Computed values

formula  space group  system  method  remark  result
strontium erbium sulfide (SrEr2S4)  Pnma, orthorhombic  at T = 600 K  r2SCAN  -  median speed (heat carriers along the worst direction) 1.6 km/s; median lifetime (heat carriers along the worst direction) 8.6 ps
Mg2CdSeS2  Cmc2_1, orthorhombic  antisite magnesium on the cadmium sublattice, defect formation energy minimized over growth conditions  r²SCAN+rVV10 with HSE06 band edges  Its formation energy is below zero at every Fermi level, so either the crystal takes up this defect in bulk, or a competing phase that would limit it isn't listed  formation energy with Fermi level at valence band top (charge 0) -0.12 eV
strontium palladium iridium oxide (Sr2PdIrO6)  C2/m, monoclinic  -  r2SCAN  -  gap slope with pressure -4.4 meV/GPa; calculated gap slope with log volume 0.52 eV; calculated least direct gap slope with log volume 0.84 eV; log moment slope with log volume 0.25; hydrostatic bulk modulus 118 GPa
lanthanum platinum chloride (LaPtCl)  R-3m, rhombohedral  -  r²SCAN+rVV10  -  distance to the next valence band 0.46 eV
NbVO3F  Cc, monoclinic  -  r²SCAN+U  -  formation energy -2.90 eV per atom
barium copper aluminum sulfide (BaCu2AlS4)  I222, orthorhombic  -  r2SCAN  -  net magnetic moment 0.00 μB per atom
Mg-Ag-Ga compound MgAg3Ga2  Cmmm, orthorhombic  -  r2SCAN  -  elastic constant (C44) 19.4 GPa; elastic constant (C55) 21.4 GPa; elastic constant (C66) 42.4 GPa
PbCd2UO6  R-3  -  r2SCAN  -  mean Bader basin volume (Pb) 21.2 Å³; mean Bader basin volume (Cd) 16.0 Å³; mean Bader basin volume (U) 14.3 Å³; mean Bader basin volume (O) 14.6 Å³
Mg2ZnSe2S  Cmc2_1, orthorhombic  -  HSE06+D3  -  calculated least direct gap 3.71 eV; calculated band gap with spin-orbit coupling 3.62 eV; density 3.65 g/cm³; energy above competing phases 88 meV/atom
C11H15Cl6NO3  P2_1, monoclinic  -  r²SCAN+rVV10 shifted to the HSE06 gap  -  onset of direct absorption at 1 per μm 6.04 eV; calculated onset above band gap 0.73 eV; onset of direct absorption at 10 per μm 6.56 eV; direct absorption at 589 nm 0.00 per μm; efficiency of an ideal solar cell 0.5 μm thick by direct absorption 0.0 %
AgZn6Ga5  Pmmm  -  r2SCAN  -  mean Bader charge (Ag) -0.41 e; mean Bader charge (Zn) 0.07 e; mean Bader charge (Ga) 0.00 e
CuC10N2H6I4Cl2  P-1  -  r²SCAN+rVV10  -  effective density of valence states at 300 K 4.7e+20 per cm³; distance to the next valence band of its spin 0.10 eV; distance to the valence top of the other spin 0.13 eV
rhombohedral CaSnF6(01-12) grown on monoclinic HfZrO4(102) [ferroelectric hafnia (210)]  -  -  r²SCAN+rVV10 with HSE06 band edges  -  valence offset (film less substrate) -3.37 eV; conduction offset (film less substrate) -1.12 eV
iron nickel phosphide (Fe3NiP8)  P2/m, monoclinic  -  r2SCAN  -  elastic constant (C11) 399 GPa; elastic constant (C12) 138 GPa; elastic constant (C13) 72.3 GPa; elastic constant (C22) 242 GPa; elastic constant (C23) 45.0 GPa; elastic constant (C33) 453 GPa
sodium manganese rhodium oxide (Na2Mn2RhO6)  C2/m, monoclinic  -  r²SCAN+U  -  net magnetic moment 0.64 μB per atom
Rh-Pd-Pt compound Rh8PdPt  P4/m, tetragonal  -  MACE-MPA-0 (machine-learned potential)  -  lowest optical phonon at the zone centre (negative if imaginary) 117.9 cm⁻¹